r2SCAN+rVV10 predicts that Ba<sub>3</sub>Sr<sub>2</sub>CaS<sub>6</sub> (barium strontium calcium sulfide) in C2/m has a valence-band hole effective mass at an angle of 15° to a of 1.0 m0 and a hole effective mass perpendicular to that direction of 1.0 m0. r²SCAN predicts that NaEuMo2O8 in I-4 has an ab-plane hole mass of 3.1 m0 and a hole eff. mass (c direction) of 11 m0. r2SCAN+rVV10 gives RbTlCdO2 in C2/m a hole effective mass at 27° from [101] of 1.2 m0, a hole eff. mass (b direction) of 3.3 m0 and a hole effective mass at 19° from [10−1] of 6.9 m0. r²SCAN gives Cu3VSe2S2 in Cmm2 an a-axis hole effective mass of 0.81 m0, a hole eff. mass (c direction) of 0.83 m0 and a hole eff. mass (b direction) of 0.85 m0. r2SCAN+U gives BaMnF<sub>4</sub> (barium manganese fluoride) in I4/mcm an ab-plane hole mass of 22 m0 and a hole eff. mass (c direction) of 5.4 m0. r2SCAN+U predicts that FeP<sub>3</sub>O<sub>9</sub> in P-1 has a m<sub>h</sub>* (6° from c) of 11 m0 and a hole effective mass at 7° from [110] of 21 m0. r²SCAN gives Sr2TiO4 in P21/c an effective mass of holes at 29° to the bc-plane normal of 4.1 m0, a hole eff. mass (b direction) of 4.2 m0 and a m<sub>h</sub>* (29° from c) of 41 m0. r²SCAN gives RbMgGaF<sub>6</sub> (rubidium magnesium gallium fluoride) in Imma an a-axis hole effective mass of 3.6 m0, a hole eff. mass (c direction) of 16 m0 and a hole eff. mass (b direction) of 25 m0. r²SCAN gives Ag<sub>3</sub>PoF<sub>7</sub> in Cm a valence-band hole effective mass at an angle of 9° to a of 4.0 m0, a hole mass 9° off the ab-plane normal of 20 m0 and a hole eff. mass (b direction) of 45 m0. r2SCAN+rVV10 predicts that Rb<sub>2</sub>KGaCl<sub>6</sub> (rubidium potassium gallium chloride) in P-3m1 has an ab-plane hole mass of 2.0 m0. r2SCAN+rVV10 gives CsTl2Sb2Cl9 in P-3m1 an ab-plane hole mass of 1.2 m0 and a hole eff. mass (c direction) of 0.39 m0. r²SCAN gives Ca<sub>5</sub>Ge<sub>2</sub>P<sub>6</sub> in Pbam a hole eff. mass (c direction) of 0.20 m0, a hole eff. mass (b direction) of 1.7 m0 and an a-axis hole effective mass of 12 m0. r2SCAN+U predicts that AcMo<sub>3</sub>(BO<sub>3</sub>)<sub>4</sub> in R32 has an ab-plane hole mass of 9.8 m0 and a hole eff. mass (c direction) of 21 m0. r2SCAN+U+rVV10 gives C<sub>12</sub>H<sub>18</sub>Fe<sub>3</sub>N<sub>4</sub>O<sub>18</sub> in P-1 a hole eff. mass (c direction) of 2.3 m0. r2SCAN+rVV10 predicts that La<sub>2</sub>HBr<sub>3</sub> in C2/m has a hole eff. mass (b direction) of 1.1 m0, a m<sub>h</sub>* (2° from c) of 2.1 m0 and an effective mass of holes at 2° to the bc-plane normal of 9.1 m0. r2SCAN+rVV10 gives C<sub>3</sub>H<sub>5</sub>KO<sub>4</sub> in P2<sub>1</sub>/c a hole effective mass at 9° from [10−1] of 10 m0, a hole eff. mass (b direction) of 25 m0 and an effective mass of holes at 30° to the bc-plane normal of 31 m0.